DFT results

orthorhombic ordered Hg0.5Zn0.5Te (Pmc21) by r2SCAN+rVV10 -> elastic constant C11 70.6 GPa, elastic constant C12 37.4 GPa, elastic constant C13 28.5 GPa, elastic constant C22 72.5 GPa, elastic constant C23 29.9 GPa, elastic constant C33 89.6 GPa